DFT results

1. monoclinic Pt2Ba6HI3 (C2/m): r2SCAN+rVV10 energy above hull 28 meV/atom, cohesive energy 3.90 eV/atom, states at Fermi level 0.71 per eV per atom, unenhanced Sommerfeld coefficient 20.2 mJ/(mol K²), density 5.97 g/cm³, formation energy with spin-orbit coupling -1.189 eV/atom
2. C22H12MnO8 (P-1): r2SCAN+rVV10 isochoric heat capacity (50 K) 73 J/(mol K), isochoric heat capacity (100 K) 168 J/(mol K), isochoric heat capacity (200 K) 301 J/(mol K), isochoric heat capacity (298 K) 421 J/(mol K), isochoric heat capacity (600 K) 697 J/(mol K), isochoric heat capacity (1000 K) 869 J/(mol K)
3. tetragonal Ru2Hf3Mg (P4/mmm): r²SCAN energy above hull 98 meV/atom, cohesive energy 6.05 eV/atom, states at Fermi level 0.24 per eV per atom, unenhanced Sommerfeld coefficient 3.36 mJ/(mol K²), density 11.64 g/cm³, formation energy with spin-orbit coupling -0.489 eV/atom
4. monoclinic AuAgSe4 (P2/c): r²SCAN isochoric heat capacity (50 K) 66.6 J/(mol K), isochoric heat capacity (100 K) 111.0 J/(mol K), isochoric heat capacity (200 K) 137.4 J/(mol K), isochoric heat capacity (298 K) 144.0 J/(mol K), isochoric heat capacity (600 K) 148.2 J/(mol K), isochoric heat capacity (1000 K) 149.4 J/(mol K)